Simulation summary

crystal & symmetry & system & method & remark & result \\
\hline
Ag2ZnIn2S5 & Cm & zinc-site lithium, growth conditions most conducive to defect formation & r2SCAN with HSE06 band edges & - & formation energy E_f of the defect with charge 0 for a Fermi level at the top of the valence band 0.56 eV; formation energy E_f of the defect with charge -1 for a Fermi level at the top of the valence band 0.68 eV \\
CuScHfS4 & Imma & hafnium-site aluminum, growth conditions most conducive to defect formation & r2SCAN with HSE06 band edges & - & formation energy E_f of the defect with charge 0 for a Fermi level at the top of the valence band 1.06 eV; formation energy E_f of the defect with charge -1 for a Fermi level at the top of the valence band 1.07 eV \\
ordered MgTe0.5Se0.5 & P3m1 & interstitial magnesium, growth conditions most conducive to defect formation & r2SCAN+rVV10 with HSE06 band edges & further charges may be stable & formation energy E_f of the defect with charge +2 for a Fermi level at the top of the valence band -2.11 eV \\
rock-salt MgO & - & interstitial nitrogen atom, growth conditions most conducive to defect formation & r2SCAN with HSE06 band edges & - & formation energy E_f of the defect with charge +2 for a Fermi level at the top of the valence band 4.72 eV; formation energy E_f of the defect with charge +1 for a Fermi level at the top of the valence band 4.93 eV; formation energy E_f of the defect with charge 0 for a Fermi level at the top of the valence band 7.40 eV; formation energy E_f of the defect with charge -1 for a Fermi level at the top of the valence band 11.33 eV; formation energy E_f of the defect with charge -2 for a Fermi level at the top of the valence band 18.10 eV \\
ordered Hg0.5Zn0.5S & Pmn21 & zinc monovacancy, growth conditions most conducive to defect formation & r2SCAN with HSE06 band edges & - & formation energy E_f of the defect with charge +2 for a Fermi level at the top of the valence band 0.93 eV; formation energy E_f of the defect with charge +1 for a Fermi level at the top of the valence band 1.38 eV; formation energy E_f of the defect with charge 0 for a Fermi level at the top of the valence band 1.55 eV; formation energy E_f of the defect with charge -1 for a Fermi level at the top of the valence band 2.66 eV; formation energy E_f of the defect with charge -2 for a Fermi level at the top of the valence band 2.79 eV \\
Cu6Hg3As4S12 & R3 & interstitial H, in the growth that favours it most & r2SCAN with HSE06 band edges & further charges may be stable & formation energy E_f of the defect with charge +1 for a Fermi level at the top of the valence band 0.89 eV; formation energy E_f of the defect with charge -1 for a Fermi level at the top of the valence band 2.31 eV \\
orthorhombic CaTiO3 & Pnma & Ca on Ti's site, in the growth that favours it most & r2SCAN with HSE06 band edges & further charges may be stable; By its imaginary polar vibration the perfect crystal would distort at 0 K, and these numbers are for the undistorted form & formation energy E_f of the defect with charge 0 for a Fermi level at the top of the valence band 4.73 eV; formation energy E_f of the defect with charge -1 for a Fermi level at the top of the valence band 4.97 eV; formation energy E_f of the defect with charge -2 for a Fermi level at the top of the valence band 5.87 eV \\